formula  symmetry  theory  volume of the unit cell (Z = 4) [Å³]
Ag7 Co1  Fmmm  MACE-MPA-0 (machine-learned potential)  550.7